C<sub>12</sub>H<sub>6</sub>N<sub>2</sub>O<sub>2</sub>S<sub>2</sub> in P2<sub>1</sub>/c, 4 GPa by LDA => calculated smallest direct gap 0.847 eV
BaCaCuGe<sub>2</sub>Si in Fmmm by r²SCAN => reflectance at 450 nm 45 %, reflectance at 550 nm 44 %, reflectance at 633 nm 42 %, reflectance at 650 nm 42 %